Formula, Symmetry, Theory, Result
phenacite-type Ge3N4, -, r2SCAN, unit cell volume (Z = 2) 173.1 Å³; volume per atom 12.37 Å³
barium strontium rhodium oxide (BaSr2RhO5), "Immm, No. 71", r2SCAN, unit cell volume 272.0 Å³; number of formula units Z 2
K2GeOS2, "C2/m, No. 12", r2SCAN, unit cell volume (24 atoms) 613.4 Å³
HfZrSSe3, P3m1, PBE+D3(BJ), unit cell volume 141.8 Å³; number of atoms in the cell 6; volume per atom 23.63 Å³
Cd2Zn3S2Se3, "Cm, No. 8", Stillinger-Weber (force field), unit cell volume 470.4 Å³; number of atoms in the cell 20; volume per atom 23.52 Å³
potassium red bronze (KMo3O9), -, revPBE+D3, unit cell volume 726.4 Å³; number of atoms in the cell 52
bismuth sulfide (Bi2S3), "R-3m, No. 166", SevenNet-l3i5+D3(BJ) (machine-learned potential), "unit cell volume (hexagonal axes, Z = 3) 376.9 Å³"
NbSiC2, "P63mc, No. 186", PBEsol, unit cell volume 97.41 Å³; number of formula units Z 2
AgPS2, "P4mm, No. 99", MACE-MPA-0 (machine-learned potential), unit cell volume (4 atoms) 77.81 Å³; volume per atom 19.45 Å³
BaPtSi3, I4mm, PBEsol, unit cell volume 191.7 Å³; number of formula units Z 2; volume per atom 19.17 Å³
intermetallic ScZrRuRh, "P4mm, No. 99", r2SCAN, unit cell volume (4 atoms) 67.99 Å³
ordered Zr0.5Ti0.5O2, "Pmn21, No. 31", PET-MAD-S 1.6+D3(BJ) (machine-learned potential), unit cell volume (12 atoms) 138.5 Å³
rubidium gold carbide (RbAuC2), "P4/mmm, No. 123", r2SCAN, unit cell volume (4 atoms) 104.9 Å³
La3GeS2, "P-3m1, No. 164", PET-OMAD-S (machine-learned potential), unit cell volume 159.1 Å³; number of atoms in the cell 6
Mo2S3Te, "P3m1, No. 156", PBE+D3(BJ), unit cell volume 112.6 Å³; number of formula units Z 1
In3GaP4, P-43m, r2SCAN, unit cell volume 194.4 Å³; number of formula units Z 1
Li4P2S6, "P-3m1, No. 164", r2SCAN, unit cell volume (Z = 3) 636.1 Å³; volume per atom 17.67 Å³
silver americium bromide (AgAmBr6), "C2/m, No. 12", r2SCAN+rVV10, unit cell volume 500.0 Å³; number of formula units Z 2
CsGa3Th3Te3, P-31m, r2SCAN+rVV10, unit cell volume (20 atoms) 665.6 Å³; volume per atom 33.28 Å³
Ge2BiO3, C2/m, rev-vdW-DF2, unit cell volume (Z = 4) 414.8 Å³
Al3As2Sb, "C222, No. 21", r2SCAN, unit cell volume 599.1 Å³; number of atoms in the cell 24; volume per atom 24.96 Å³
Ca12Ga8Al3SbSi12N36, P1, r2SCAN, unit cell volume 870.5 Å³; number of formula units Z 1
CO2, "Pna21, No. 33", PBE, unit cell volume (12 atoms) 94.09 Å³
FrAt, Pm-3m, PET-MAD-S 1.6 (machine-learned potential), unit cell volume (Z = 1) 120.1 Å³